At the r²SCAN level, VTiGe [I4/mmm] shows a L* value of 78, an a* coordinate in CIELAB color space of 1, a b* (CIELAB color) of 0.00 and a chroma (C*ab) of 1.

At the r²SCAN level, In2Pd9Zr [P4/mmm] shows a L* value of 85, an a* coordinate in CIELAB color space of -7, a b* (CIELAB color) of 4 and a chroma (C*ab) of 9.

At the r2SCAN+rVV10 level, SrCaNiSi [R3m] shows a L* value of 76, an a* coordinate in CIELAB color space of 5, a b* (CIELAB color) of 1 and a chroma (C*ab) of 5.

According to r²SCAN, Ir3MgLa2As4 [P-4m2] has a L* value of 68, an a* coordinate in CIELAB color space of 5, a b* (CIELAB color) of -2 and a chroma (C*ab) of 5.

At the r²SCAN level, AuSc3 [Pnma] shows a L* value of 75, an a* coordinate in CIELAB color space of 3, a b* (CIELAB color) of 4 and a chroma (C*ab) of 5.

At the r²SCAN level, BaPd3Rh4O12 [Im-3] shows a L* value of 65, an a* coordinate in CIELAB color space of -4, a b* (CIELAB color) of -7 and a chroma (C*ab) of 8.

At the r²SCAN level, LaCaSi4 [I-4m2] shows a L* value of 76, an a* coordinate in CIELAB color space of 1, a b* (CIELAB color) of 3 and a chroma (C*ab) of 4.

At the r²SCAN level, GaIrNiNb [I-4m2] shows a L* value of 79, an a* coordinate in CIELAB color space of 3, a b* (CIELAB color) of 3 and a chroma (C*ab) of 4.

According to r²SCAN, Sr2CaYS4 [P2/m] has a L* value of 29, an a* coordinate in CIELAB color space of -3, a b* (CIELAB color) of -16 and a chroma (C*ab) of 16.

According to r²SCAN, AlFe3Ti2 [P6_3/mmc] has a L* value of 80, an a* coordinate in CIELAB color space of 0.00, a b* (CIELAB color) of 2 and a chroma (C*ab) of 2.

According to r²SCAN, YNi4Ag [F-43m] has a L* value of 84, an a* coordinate in CIELAB color space of -2, a b* (CIELAB color) of 11 and a chroma (C*ab) of 11.

At the r²SCAN level, Ca2InSn [P21/m] shows a L* value of 74, an a* coordinate in CIELAB color space of 2, a b* (CIELAB color) of -1 and a chroma (C*ab) of 2.

According to r2SCAN+rVV10, IrTi3S8 [R-3m] has a L* value of 66, an a* coordinate in CIELAB color space of -6, a b* (CIELAB color) of 6 and a chroma (C*ab) of 9.

According to r²SCAN, AgZrHf2 [P4/mmm] has a L* value of 82, an a* coordinate in CIELAB color space of 0.00, a b* (CIELAB color) of 5 and a chroma (C*ab) of 5.

At the r²SCAN level, CaMg6Zn6 [P6/mmm] shows a L* value of 91, an a* coordinate in CIELAB color space of -1, a b* (CIELAB color) of -1 and a chroma (C*ab) of 1.

According to r²SCAN, W14TaTi [Cmmm] has a L* value of 79, an a* coordinate in CIELAB color space of 2, a b* (CIELAB color) of 3 and a chroma (C*ab) of 3.

According to r²SCAN, CoMn5 [P4/mmm] has a L* value of 74, an a* coordinate in CIELAB color space of 2, a b* (CIELAB color) of 0.00 and a chroma (C*ab) of 2.

According to r2SCAN+rVV10, Zn3CaSb3 [P6_3/m] has a L* value of 67, an a* coordinate in CIELAB color space of -3, a b* (CIELAB color) of -7 and a chroma (C*ab) of 8.

At the r²SCAN level, Sr2Pd4Ga3Si [P-4m2] shows a L* value of 87, an a* coordinate in CIELAB color space of -2, a b* (CIELAB color) of 12 and a chroma (C*ab) of 12.

At the r²SCAN level, Sc2AgIn [Fm-3m] shows a L* value of 73, an a* coordinate in CIELAB color space of 1, a b* (CIELAB color) of 7 and a chroma (C*ab) of 7.

At the r²SCAN level, Ga6Pt8Rh [R-3] shows a L* value of 79, an a* coordinate in CIELAB color space of 0.00, a b* (CIELAB color) of 4 and a chroma (C*ab) of 4.

According to r²SCAN, Pd2NiSc4 [R-3m] has a L* value of 70, an a* coordinate in CIELAB color space of 8, a b* (CIELAB color) of 8 and a chroma (C*ab) of 12.

According to r²SCAN, Ga2CuRh3 [P-3m1] has a L* value of 77, an a* coordinate in CIELAB color space of -1, a b* (CIELAB color) of 1 and a chroma (C*ab) of 1.

According to r²SCAN, GaPtCa [Pnma] has a L* value of 78, an a* coordinate in CIELAB color space of -7, a b* (CIELAB color) of 12 and a chroma (C*ab) of 14.